Measured properties

compound	unit-cell volume (experimental)
Gd2Ni17 (Th2Ni17 type, P63/mmc, 38 atoms per cell)	494.8 Å³, or 13.02 Å³ per atom